DFT results

Formula  Space group  Case  Theory  Remark  Result  experimental value
Cl4KLiMg  P2_1/m, monoclinic  -  r2SCAN+rVV10  -  m*h,b 0.74 m_e; hole mass 4° off the a-axis 5.2 m_e; m* of holes at 4° from the normal to (001) 42 m_e  -
Fm-3m Ag(100) on Cmce KO(010)  -  -  r2SCAN+rVV10  this method failed a lab check: work of separation  interface separation energy 0.475 J/m²  -
AlCoLa2Mg  P4/mmm, tetragonal  -  DFT (r2SCAN)  -  electric field gradient Vzz at Al -6.56 ×10²¹ V/m²; Al quadrupolar asymmetry parameter ηQ 0.00; abs(CQ) for Al 23.3 MHz; maximum aluminum nuclear quadrupole resonance (NQR) frequency 6.98 MHz  -
MoNbNi2Ti4  P4/mmm, tetragonal  -  OFR2  -  cell volume per atom 14.7 Å^3/atom  -
As2O5  P2_1/c, monoclinic  -  r2SCAN+rVV10  -  ρ_calc 4.89 g/cm3; decomposition energy (negative if stable) 54 meV atom⁻¹; cohesion energy 4.12 eV per atom  As2O5 (P212121): cohesive energy 4.32 eV per atom; As2O5 (phase not stated): density 4.32 g/cm³ (described as amorphous powder)
GeSbTe3  P2_1/m, monoclinic  -  r2SCAN+rVV10  -  computed Eg^SOC 0.00 eV  -
CeS3Tl2  C2/m, monoclinic  -  r2SCAN+rVV10  -  energy above the ground-state hull 25 meV atom⁻¹; cohesion energy 4.30 eV per atom; ρ_calc 6.50 g/cm3; ΔEf with SOC -1.206 eV per atom  -
orthorhombic Ga2Se3  Imm2  at 300 K  r2SCAN+rVV10  -  median speed of heat-carrying phonons along the lowest-κ direction 1.3 km s⁻¹; median τph (heat carriers, lowest-κ direction) 32 ps  -
F2H2MgRb2  I4/mmm, tetragonal  -  DFT (r2SCAN)  -  shortest Mg–F bond length 2.01 angstrom; shortest Mg–H bond length 2.03 angstrom; shortest Rb–F bond length 2.86 angstrom  -
AlBa2MgTe5  Cmc2_1, orthorhombic  -  r2SCAN+rVV10  -  DOS at the Fermi level 0.50 per eV per atom  -
C6H6N4O2  P-1, triclinic  -  r2SCAN+rVV10  -  formation energy from the elements -0.28 eV per atom  -
(110) Cu12S8Si3 surface  Fm-3m, cubic  -  DFT (r2SCAN)  -  specific surface energy 0.37 J/m²  -
BaMgSn6  P4/mmm  -  DFT (r2SCAN)  -  width of the hyperbolic frequency range 0.64 eV; ⟨ε2^inter⟩ (800–2500 nm) 26  -
Te6O11Cl2  Cmcm  -  hybrid DFT (HSE06)  -  computed smallest direct gap 4.20 eV; computed Eg^SOC 4.03 eV  -
CoRhTiZn  F-43m, cubic  -  DFT (r2SCAN)  -  net magnetic moment μ 0.00 Bohr magnetons per atom  -
Ag5Zn  R32, rhombohedral  -  DFT (r2SCAN)  -  spectral reflectance R(λ) at 450 nm 84 %; spectral reflectance R(λ) at 550 nm 91 %; spectral reflectance R(λ) at 633 nm 91 %; spectral reflectance R(λ) at 650 nm 91 %  -
CaO6Sr5  C2/m, monoclinic  at 300 K  DFT (r2SCAN)  -  κL along a in a single 100 nm grain 3.8 W/(m K); b-axis lattice thermal conductivity of a single 100 nm grain 3.7 W/(m K); intragranular κ_lat along the c axis (grain size 100 nm) 3.7 W/(m K)  -
M'-LuTaO4  P2/c  Cl on O's site, site 4g at 0.25 0.08 0.59  r2SCAN with HSE06 band edges  further charges may be stable  full width at half maximum of the emission band at 300 K for hole capture at charge 0 0.61 eV  -
Hg4MgS5  I-4m2, tetragonal  -  r2SCAN with spin–orbit coupling  The undoped crystal's own electrons and holes change the coefficient by 10 μV/K or more up to 10¹⁹ per cm³ at 600 K and up to 10¹⁹ at 900 K, and the second set's often at heavier doping and lower temperature too. Those values, of which some even have their sign reversed, hang on the gap, and on giving electrons and holes the same relaxation time. r2SCAN usually makes a gap too narrow  electrical conductivity per relaxation time σ/τ of the undoped material at 300 K 0.0013 ×10¹⁸ per Ω m s; electrical conductivity per relaxation time σ/τ of the undoped material at 600 K 0.12 ×10¹⁸ per Ω m s; electrical conductivity per relaxation time σ/τ of the undoped material at 900 K 0.66 ×10¹⁸ per Ω m s  -
FeHf2InO6  P2_1/c, monoclinic  -  r2SCAN+U  -  cell volume per atom 12.9 Å^3/atom  -
La6Pd2Sn  Immm, orthorhombic  -  DFT (r2SCAN)  -  tin 5s occupation number per atom 1.4; tin 5s band centre (filled states only, Fermi level at zero) -7.23 eV; tin 5p occupation number per atom 2.9; tin 5p band centre (filled states only, Fermi level at zero) -1.92 eV  -
Ba2CeO6Pu  P2_1/c, monoclinic  -  DFT (r2SCAN)  -  shortest Pu–O bond length 2.22 angstrom; shortest Ce–O bond length 2.25 angstrom; shortest Ba–O bond length 2.70 angstrom  -
Rb3Sr2CeO6  C2/m  -  DFT (r2SCAN)  -  net magnetic moment μ 0.08 Bohr magnetons per atom  -
Al4In2P3Sb3  P-4m2, tetragonal  -  N12-SX  -  computed smallest valence-to-conduction band gap at the same k-point 1.204 eV  -